First-principles data

1. Rb2Se5 [P212121], (100) surface, ending in half a plane of Se over Rb: r2SCAN+rVV10 outward displacement of the outermost Se atoms relative to the slab centre -0.05 Å
2. Sr2CoSi2O7 [P-421m], (110) surface, ending in half a plane of Co over 2 O: r2SCAN+U outward displacement of the outermost Co atoms relative to the slab centre -0.63 Å
3. SrGeO3(211) slab [Pm-3m], terminated by a half-occupied layer of O over SrGeO: r²SCAN outward displacement of the outermost O atoms relative to the slab centre 0.38 Å
4. FePt2Zn(100) slab [P4/mmm], terminated by a half-occupied layer of FeZn over 2 Pt: r²SCAN outward displacement of the outermost Fe atoms relative to the slab centre -0.25 Å, outward displacement of the outermost Zn atoms relative to the slab centre -0.07 Å
5. monoclinic TbO(OH), (001)-oriented surface, terminated by O over H: r²SCAN outward displacement of the outermost O atoms relative to the slab centre 0.02 Å
6. La3BiO3 [C2/m], (010) surface, ending in La3BiO3 over La3BiO3: r²SCAN outward displacement of the outermost La atoms relative to the slab centre -0.15 Å, outward displacement of the outermost Bi atoms relative to the slab centre 0.01 Å
7. Sc3Ni4Si4(100) slab [Immm], terminated by Sc3Ni4Si4 over Sc3Ni4Si4: r²SCAN outward displacement of the outermost Ni atoms relative to the slab centre -0.26 Å
8. schafarzikite-type MnSb2O4(110) slab, terminated by O over Sb and O: r2SCAN+U outward displacement of the outermost O atoms relative to the slab centre -0.01 Å
9. Mg2VN3(110) slab [C2/c], terminated by Mg over N and Mg: r²SCAN outward displacement of the outermost Mg atoms relative to the slab centre -0.17 Å
10. alpha-MnSO4(011) slab, terminated by 2 O over 2 O and S: r2SCAN+U outward displacement of the outermost O atoms relative to the slab centre -0.08 Å
11. Ag2PO4(111) slab [Fddd], terminated by Ag over O: r²SCAN outward displacement of the outermost Ag atoms relative to the slab centre -0.55 Å
12. TmSb(100) slab [Fm-3m], terminated by TmSb over TmSb: r2SCAN+rVV10 outward displacement of the outermost Tm atoms relative to the slab centre -0.12 Å, outward displacement of the outermost Sb atoms relative to the slab centre 0.12 Å